DFT results

zinc telluride, point defect Al_Zn; DFT-r2SCAN (remark: at or just beyond a band edge in HSE06); (+1/-1) CTL above the VBM 1.94 eV
CaAu2O4 [I41/a], Tm on Ca's site; DD-RSH-CAM (remark: further charges may be stable; 4f levels left out); (+1/0) CTL above the VBM 3.37 eV; (+1/0) CTL below the CBM 0.80 eV
Ga5As3S3 [Pmm2, no. 25], point defect As_Ga, site 1a at 0 0 0; DFT-HSE06 (remark: further charges may be stable); (+2/+1) CTL above the VBM 0.56 eV; (+2/+1) CTL below the CBM 1.15 eV; (+1/0) CTL above the VBM 1.02 eV; (+1/0) CTL below the CBM 0.69 eV
Sb2O3 [Pccn], Al on Sb's site; r2SCAN with HSE06 band edges (remark: further charges may be stable); (0/-2) CTL above the VBM 2.67 eV; (0/-2) CTL below the CBM 0.52 eV
β-silver bismuth selenide, point defect Ag_i; DFT-HSE06; (+1/0) CTL above the VBM 0.72 eV; (+1/0) CTL below the CBM 0.00 eV
Ag2ZnSnTe4 [I-4, no. 82], point defect Sb_Sn; DFT-HSE06; (+1/0) CTL above the VBM 0.43 eV; (+1/0) CTL below the CBM 0.45 eV
Y3ScO6 [Ia-3, no. 206], point defect V_Sc; r2SCAN with HSE06 band edges; (+1/0) CTL above the VBM 1.00 eV; (+1/0) CTL below the CBM 4.37 eV; (-2/-3) CTL above the VBM 1.73 eV; (-2/-3) CTL below the CBM 3.63 eV
Al2CS [P-4m2, no. 115], point defect H_i; DFT-HSE06; (+1/0) CTL above the VBM 1.15 eV; (+1/0) CTL below the CBM 0.04 eV
Lu6WO12 [R-3, no. 148], point defect W_Lu; DFT-HSE06 (remark: further charges may be stable); (+3/+2) CTL above the VBM 2.83 eV; (+3/+2) CTL below the CBM 1.49 eV
Ba3Ti2O7 [Fmm2], Al on Ti's site; DFT-HSE06; (0/-1) CTL above the VBM 0.80 eV; (0/-1) CTL below the CBM 3.07 eV
Bi6WO12 [R-3, no. 148], point defect V_O, site 18f at 0.04 0.2 0.39; DD-RSH-CAM; (+2/0) CTL above the VBM 2.40 eV; (+2/0) CTL below the CBM 1.44 eV
Li3HoSb2 [P-3m1, no. 164], point defect V_Li, site 1a at 0 0 0; r2SCAN with HSE06 band edges (remark: Its formation energy is below zero at every Fermi level, so either the crystal takes up this defect in bulk, or a competing phase that would limit it isn't listed; 4f levels left out); (0/-1) CTL above the VBM 0.01 eV; (0/-1) CTL below the CBM 0.13 eV
Ba2SrAs4 [Fdd2, no. 43], point defect Se_As, site 16b at 0.09 0.33 1.0; DFT-HSE06; (+1/0) CTL above the VBM 0.54 eV; (+1/0) CTL below the CBM 0.64 eV; (0/-1) CTL above the VBM 0.74 eV; (0/-1) CTL below the CBM 0.44 eV
yttrium thiophosphate [I4_1/acd, no. 142], point defect Hf_Y, site 8a at 0 0.25 0.38; r2SCAN with HSE06 band edges (remark: further charges may be stable); (+1/-1) CTL above the VBM 2.40 eV; (+1/-1) CTL below the CBM 0.81 eV
AgScP2Se6 [P-31c], Cl on Se's site; r2SCAN+rVV10 with HSE06 band edges; (+1/0) CTL above the VBM 0.83 eV; (+1/0) CTL below the CBM 1.55 eV; (0/-1) CTL above the VBM 1.03 eV; (0/-1) CTL below the CBM 1.35 eV
wurtzite-derived Mg2PN3, point defect S_N, site 8b at 0.14 0.2 0.55; r2SCAN with HSE06 band edges; (+1/-1) CTL above the VBM 3.38 eV; (+1/-1) CTL below the CBM 1.68 eV
monoclinic zirconia, Ca_Zr–Sc_Zr complex; DFT-r2SCAN (remark: the host may rearrange around Ca_Zr–Sc_Zr(0); the host may rearrange around Ca_Zr–Sc_Zr(-1)); (0/-1) CTL above the VBM 0.33 eV
MgCd3Te4 [I-42m, no. 121], point defect Co_Mg; r2SCAN+rVV10 with HSE06 band edges; (0/-1) CTL above the VBM 1.67 eV; (0/-1) CTL below the CBM 0.34 eV
BaCaMgSbP [Cmc2_1, no. 36], point defect C_Sb; r2SCAN+rVV10 with HSE06 band edges (remark: further charges may be stable); (+2/0) CTL above the VBM 0.12 eV; (+2/0) CTL below the CBM 1.18 eV; (0/-1) CTL above the VBM 0.78 eV; (0/-1) CTL below the CBM 0.52 eV
amorphous Si4N2O5, point defect La_Si, mean over sites; DFT-HSE06 (remark: this method failed its lab check in oxides; a learned potential made the glass; HSE06 spreads holes too much in silica); (0/-1) CTL above the VBM 1.43 eV; (0/-1) CTL below the CBM 4.02 eV
Zn2WO4 [C2/c, no. 15], point defect Cl_O, site 8f at 0.15 0.29 0.68; DFT-HSE06 (remark: further charges may be stable); (+1/0) CTL above the VBM 0.61 eV; (+1/0) CTL below the CBM 1.26 eV; (0/-1) CTL above the VBM 0.98 eV; (0/-1) CTL below the CBM 0.89 eV
CuPdSbS3 [P2_12_12_1, no. 19], point defect Mg_Cu; DFT-HSE06 (remark: further charges may be stable); (+1/0) CTL above the VBM 1.33 eV; (+1/0) CTL below the CBM 0.02 eV
Mg2CdZn2Te5 [I-4m2, no. 119], point defect Al_Mg; r2SCAN+rVV10 with HSE06 band edges (remark: further charges may be stable); (+1/-1) CTL above the VBM 2.23 eV; (+1/-1) CTL below the CBM 0.09 eV
AgIn2SbTe2 [Cmc2_1, no. 36], point defect V_Sb; r2SCAN+rVV10 with HSE06 band edges; (0/-1) CTL above the VBM 0.07 eV; (0/-1) CTL below the CBM 0.40 eV